When Fe2Co (P4/mmm) is calculated with DFT-r2SCAN, the energy above hull is 1 meV/atom, the cohesive energy is 4.85 eV/atom, the states at Fermi level is 0.38 per eV per atom, the unenhanced Sommerfeld coefficient is 2.67 mJ/(mol K²) and the density is 8.22 g/cm³.
We ran r2SCAN+rVV10 on Rb2ScSe3 (Cmcm) and found that its energy above hull is 76 meV/atom, its cohesive energy is 3.87 eV/atom, its states at Fermi level is 0.08 per eV per atom, its unenhanced Sommerfeld coefficient is 1.20 mJ/(mol K²) and its density is 3.87 g/cm³.
When BaPtAuAs2 (P4/nmm) is calculated with DFT-r2SCAN, the energy above hull is 77 meV/atom, the cohesive energy is 4.18 eV/atom, the states at Fermi level is 0.27 per eV per atom, the unenhanced Sommerfeld coefficient is 3.20 mJ/(mol K²), the density is 10.28 g/cm³ and the formation energy with spin-orbit coupling is -0.793 eV/atom.
When CaLa2Mg (P4/mmm) is calculated with DFT-r2SCAN, the energy above hull is 46 meV/atom, the cohesive energy is 2.94 eV/atom, the states at Fermi level is 0.96 per eV per atom, the unenhanced Sommerfeld coefficient is 9.08 mJ/(mol K²) and the density is 3.93 g/cm³.